compound & symmetry & functional & remark & enthalpy of formation [eV atom⁻¹] \\
\hline
Mg$_{4}$PbTe$_{2}$Se$_{3}$ & Cm, monoclinic & PBEsol & - & -0.86 \\
Zr$_{4}$AsO$_{2}$S & P-6m2, hexagonal & PBEsol & - & -1.88 \\
In$_{5}$CsS$_{8}$ & C2/m, monoclinic & HSE06 & doubtful: it includes the strain energy of another functional's geometry & -0.78 \\
K$_{3}$As$_{4}$OBr$_{2}$Cl$_{4}$F$_{7}$ & P1, triclinic & HSEsol & - & -1.79 \\
Al$_{5}$PtNiBa & Imm2, orthorhombic & r²SCAN & - & -0.67 \\
Sn$_{4}$HgBr$_{8}$ & C2/m, monoclinic & r2SCAN+rVV10 & - & -0.70 \\
Bi$_{3}$AsO$_{6}$ & P-1, triclinic & HSE06+D3 & - & -1.18 \\
Sr2SnAs2 & P4/mbm & r2SCAN+rVV10 & - & -0.95 \\
Tl3(CO3)F & P63/m & r²SCAN & - & -1.39 \\
RhCuLaGe$_{2}$ & I-4m2, tetragonal & PET-OMat-S (machine-learned potential) & - & -0.67 \\
Al$_{3}$PtPdNiZr$_{3}$ & P-6, hexagonal & r²SCAN & - & -0.87 \\
CdAl2Cl8 & Pc & r2SCAN+rVV10 & - & -1.72 \\
Rh3VAs4 & Pm & LDA & doubtful: it includes the strain energy of another functional's geometry & -0.48 \\
FeTaMoO6 & P42nm & r2SCAN+U & - & -2.36 \\
BiRuLaO$_{6}$ & P312, trigonal & PBEsol & - & -1.74 \\
AcLi$_{2}$BSe$_{3}$S & Cm, monoclinic & r2SCAN+D3(BJ)-ATM+SOC & - & -1.42 \\
Ti3Ir2Cu & P-3m1 & PBEsol & - & -0.63 \\
Sn$_{2}$SrBa$_{3}$O$_{6}$ & P-3m1, trigonal & r²SCAN & - & -2.47 \\
C$_{2}$H$_{6}$TeI$_{2}$ & C2/c, monoclinic & r2SCAN+rVV10 & - & -0.15 \\
Na3IrF6 & P21/c & r²SCAN & - & -2.47 \\
Ca$_{5}$AsP$_{7}$ & Cm, monoclinic & rev-vdW-DF2 & doubtful: it includes the strain energy of another functional's geometry & -0.96 \\
Al$_{7}$Rh$_{2}$Mg$_{3}$ & C2/c, monoclinic & r²SCAN & - & -0.44 \\
LuSi2NbO8 & I-4 & r²SCAN & - & -3.11 \\
ScInS3 & P21/m & r2SCAN+rVV10 & - & -1.42 \\